DFT results

rigid-ion Morse (force field) gives Ruddlesden-Popper Ba2SnO4 (space group I4/mmm) a conventional cell volume (Z = 2) of 229.1 Å³ and a volume per atom of 16.36 Å³. r2SCAN+rVV10 gives tetragonal Na4HgBr4 (space group I4/m) a conventional cell volume of 540.4 Å³ and a number of atoms in the cell of 18.